Compound & Space group & System & Theory & Remark & Result \\
\hline
monoclinic Sc6ZnP2S3 & C2/m & - & DFT-r2SCAN & - & plasma frequency 2.46 eV; rms Fermi velocity 3.48 ×10⁵ m/s; resistivity times mean free path 31.5 ×10⁻¹⁶ Ω m²; lowest plasma frequency 2.17 eV; highest plasma frequency 2.65 eV; resistivity times mean free path along best axis 27.3 ×10⁻¹⁶ Ω m² \\
TlV2Te4 & C2/m & - & r2SCAN+rVV10 & the magnetic order is undecided & net magnetic moment 0.00 μB/atom \\
tetragonal VB & I4_1/amd & - & DFT-r2SCAN & - & states at the Fermi level 0.32 per eV per atom \\
monoclinic Ba6PtP2 & C2/m & - & r2SCAN+rVV10 & - & elastic constant (C11) 18.8 GPa; elastic constant (C12) 9.1 GPa; elastic constant (C13) 14.3 GPa; elastic constant (C22) 33.6 GPa; elastic constant (C23) 8.3 GPa; elastic constant (C33) 20.8 GPa \\
α-AgVO3 & - & (010) face, on: cation & r2SCAN+U & - & adsorption energy of CO on a metal or metalloid ion -0.51 eV; adsorption energy of H2O on a metal or metalloid ion -0.58 eV; adsorption energy of CO on a metal or metalloid ion less that of H2O 0.07 eV \\
stack of two SbI3 monolayers & - & - & r2SCAN+rVV10 & - & work of separation 0.195 J/m²; shear stiffness 9.6 GPa/nm; gap between the layers' outermost nuclei 3.373 Å \\
Ba(N3)2 & P21/m & C on N's site, site 2e at 0.35 0.25 0.89 & r2SCAN with HSE06 band edges & - & zero phonon line (electron capture at charge 0) 3.49 eV; relaxation energy (electron capture at charge 0) 0.85 eV; mean phonon energy (electron capture at charge 0) 51 meV; lower bound on the Huang Rhys factor (electron capture at charge 0) 16.7; classical barrier to nonradiative capture (electron capture at charge 0) 2.05 eV; emission peak if radiative (electron capture at charge 0) 2.64 eV \\
trigonal CaMg(SO4)2 & P-3m1 & - & DFT-r2SCAN & - & electron mass (in the ab plane) 0.72 m_e; electron mass (along c) 0.85 m_e \\
orthorhombic Ba3Sn5 & Fdd2 & - & DFT-r2SCAN & - & mean Bader charge (Ba) 1.26 e; mean Bader charge (Sn) -0.76 e \\
rhombohedral Gd3O(CO3)3(OH) & R3 & - & DFT-HSE06 & the magnetic order is undecided & largest atomic moment 6.84 μB; magnetisation 0.40 T; lead of parallel spins over the best other order 0.0 meV per magnetic atom \\
monoclinic SrNbP2O8 & C2/m & - & DFT-r2SCAN & - & mean distance from the Nb site to its 6 nearest neighbours 2.042 Å \\
monoclinic Rb3La2ScTe6 & C2/m & - & r2SCAN+rVV10 & - & energy above hull 19 meV/atom; cohesive energy 4.15 eV/atom; density 4.87 g/cm³; formation energy with spin-orbit coupling -1.629 eV/atom \\
tetragonal Pd7SbAs2 & I4/mmm & 121Sb nuclear gamma resonance (NGR) spectrum & DFT-r2SCAN & - & isomer shift against InSb (Sb) 0.71 mm/s; quadrupole coupling (Sb) -0.62 mm/s; field gradient Vzz (Sb) 1.41 ×10²¹ V/m²; field gradient's asymmetry (Sb) 0.00 \\
monoclinic CaNiAs2O7 & P2_1/c & - & DFT-HSE06 & - & computed band gap 4.78 eV \\
rhombohedral CaIn2As2 & R-3m & - & r2SCAN+D4 & - & formation energy -0.76 eV/atom \\
monoclinic Rb2AgVBr6 & C2/m & - & r2SCAN+U+rVV10 & - & volume 30.8 Å³/atom \\